First-principles data

KUSbO6 (Ima2, No. 46); r2SCAN; distance to the convex hull: 12 meV atom⁻¹; energy of cohesion: 5.32 eV per atom; ρ_calc: 5.24 g/cm^3; SOC-corrected formation energy: -2.469 eV per atom
Ba6Sn2N (P21/c, No. 14); r2SCAN; B_0: 19 GPa
La3Rh3Bi4 (I-43d, No. 220); r2SCAN+rVV10; Bi 6s electron count per atom (filled states): 1.6; centroid of the occupied Bi 6s PDOS (E_F = 0): -10.97 eV; Bi 6p electron count per atom (filled states): 3.3; centroid of the occupied Bi 6p PDOS (E_F = 0): -2.70 eV
Ca2MnAs2 (Cmc21, No. 36), 300 K; r2SCAN; ω at 50% κ_ph accumulation: 51 cm^-1; ω at 90% κ_ph accumulation: 129 cm^-1
Y3TeBr7 (Cm, No. 8); r2SCAN+rVV10; nearest-neighbour bond length d(Y–Br): 2.79 Å; nearest-neighbour bond length d(Y–Te): 2.96 Å
CdInAsS (R3m); r2SCAN+rVV10 and r2SCAN; electron Fröhlich parameter α_e: 0.176; polaron binding energy E_pol (electron): 5.8 meV; conduction-band polaron mass: 0.064 m_0; hole polaron coupling constant (Froehlich alpha): 0.453; binding energy of the hole polaron: 15 meV; polaron effective mass m_p* (holes): 0.50 m_0
BaMnSbF (P4/nmm); r2SCAN+rVV10; m* of holes parallel to the (001) plane: 0.40 m_0
Mg4RhZn (I4/mcm, No. 140); r2SCAN; Rh 4d contribution to N(E_F) in states per eV per Rh atom: 0.48; Zn 3d contribution to N(E_F) in states per eV per Zn atom: 0.008
FrAgCl2 (Cmcm, No. 63); r2SCAN+rVV10; hole effective mass along c: 0.60 m_0; hole mass along the a-axis: 3.2 m_0
Ca2LuSbO6 (C2/m, No. 12); r2SCAN; threshold energy for strong absorption (10 per micrometer): 5.167 eV; R(589 nm): 10.59 %; refractive index at 589 nm: 1.965; k at 589 nm: 0.000; refractive index at 193 nm: 2.398; k at 193 nm: 0.313
BaBr2F8 (I-4, No. 82); r2SCAN; maximum phonon frequency: 576 cm^-1; highest longitudinal-optic mode frequency at the Brillouin zone centre: 576 cm^-1; ⟨ω_ph⟩: 223 cm^-1; Debye temperature from the mean phonon frequency: 428 K; largest gap in the vibrational density of states (VDOS): 84 cm^-1; zero-point energy: 41.5 meV atom⁻¹
(110)-oriented Mg3ZnTe4 surface (P-43m, No. 215), Mg2Te2 termination above MgZnTe2, from the bulk band edges; r2SCAN+rVV10; surface ionization potential: 5.9 eV
Mo2C/Ga2AsSb(110) interface; r2SCAN; interface energy E_int: 1.55 J m-2
Ca2GeAs2 (P21/c, No. 14); r2SCAN shifted to the HSE06 gap; calculated absorption onset relative to the band gap: 0.32 eV; E_onset (direct absorption, α = 10/μm): 1.65 eV; direct absorption coefficient at 589 nm: 25 per μm; photovoltaic efficiency limit of a 0.5 μm film from direct optical transitions: 21.2 %
monoclinic HfO2 (P21/c), Al on Hf's site next to Ta on Hf's site; HSE06 (remark: the host may rearrange around Al_Hf–Ta_Hf(+2); the host may rearrange around Al_Hf(+1)); association energy (positive if bound) for Fermi level at the host's own trapped hole's level: -0.07 eV
Ca3Ag5 (P-62m, No. 189); r2SCAN; Bader volume averaged over Ca sites: 14.9 Å^3; Bader volume averaged over Ag sites: 29.3 Å^3
KZnPO4 (Pna21, No. 33); r2SCAN; ρ_calc: 3.26 g/cm^3
Ta2Mo (P-3m1, No. 164); rev-vdW-DF2 (remark: doubtful: it includes the strain energy of another functional's geometry); formation energy: -0.1 eV per atom
Sc4Ir3Pt (R-3m); r2SCAN; bare conduction-electron plasma energy E_p: 5.37 eV; lowest plasmon energy: 12.37 eV; negative of the ratio of the real to the imaginary part of the permittivity at 633 nm: 0.71; total solar absorptance of an opaque surface: 38 %; luminous transmittance of a 10 nm thick film: 47 %; hyperbolic bandwidth: 0.00 eV
Ti3TaC2 (P63/mmc, No. 194), point defect N_C, 1 of 16 replaced; HSE06; substitutional energy: -2.0 eV
Ba2SnO4(001) covered by NaBr(100), lattice match 2; r2SCAN+rVV10; separation work: 0.298 J m-2; d_min (film–substrate): 2.29 Å; interface dipole barrier: 0.480 eV
(100)-oriented La2NiRhZn4 surface (Amm2, No. 38), a half layer of Zn termination above LaNi and, on the other side, a half layer of Zn termination above Zn and LaRh; r2SCAN; average surface energy: 1.23 J m-2; average isotropic surface stress (positive = tensile): 0.7 N/m
SrCaY4O8 (Amm2); r2SCAN; volume per atom: 15 Å³/atom
KNaSmTaO5 (P4/nmm, No. 129), point defect N_O, 2c site (0.25, 0.25, 0.96), most favorable growth conditions for this defect; r2SCAN with HSE06 band edges; formation energy (E_F = E_g/2): 1.56 eV
HfF4 (P21/c, No. 14); r2SCAN; elastic tensor component C44: 47.0 GPa; elastic tensor component C55: 34.9 GPa; elastic tensor component C66: 104 GPa; elastic tensor component C15: -11.7 GPa; elastic tensor component C25: -4.9 GPa; elastic tensor component C35: -40.4 GPa
Y3PtGa3 (C2/m, No. 12); r2SCAN; bare conduction-electron plasma energy E_p: 2.69 eV; lowest principal unscreened plasma frequency: 1.78 eV; lowest plasmon energy: 13.56 eV; negative of the ratio of the real to the imaginary part of the permittivity at 633 nm: 0.09; total solar absorptance of an opaque surface: 47 %; luminous transmittance of a 10 nm thick film: 35 %
orthorhombic LaTaO4, point defect Ta_La; r2SCAN with HSE06 band edges (remark: The perfect crystal gains by a distortion that a defect or a carrier set off in another calculation, so it is probably unstable at 0 K, and these numbers are for the undistorted form); PL band width W(300 K) for hole capture by the +1 state: 0.63 eV
Zn2Se3O8 (C2/c); r2SCAN (remark: elastically unstable); elastic tensor component C11: 41.4 GPa; elastic tensor component C12: 35.9 GPa; elastic tensor component C13: 26.3 GPa; elastic tensor component C22: 87.6 GPa; elastic tensor component C23: 25.4 GPa; elastic tensor component C33: 70.9 GPa
Mo5O12 (Ia-3d, No. 230); r2SCAN+U; rigidity modulus: 24 GPa; E-modulus: 62 GPa
AgNb2O6 (P21/c, No. 14); r2SCAN; Ag 4d electron count per atom (filled states): 9.4; centroid of the occupied Ag 4d PDOS (E_VBM = 0): -2.92 eV; Nb 4d electron count per atom (filled states): 2.5; centroid of the occupied Nb 4d PDOS (E_VBM = 0): -4.23 eV; O 2p electron count per atom (filled states): 4.9; centroid of the occupied O 2p PDOS (E_VBM = 0): -2.96 eV
YPdAu2 (Fmmm, No. 69); r2SCAN; imaginary part of the interband dielectric function at 0.5 eV: 11; imaginary part of the interband dielectric function at 0.75 eV: 21; imaginary part of the interband dielectric function at 1 eV: 26; imaginary part of the interband dielectric function at 1.25 eV: 19; imaginary part of the interband dielectric function at 1.5 eV: 20; imaginary part of the interband dielectric function at 2 eV: 14
NiCr2ZrO6 (P2/c, No. 13); r2SCAN+U; calculated bandgap energy: 2.9 eV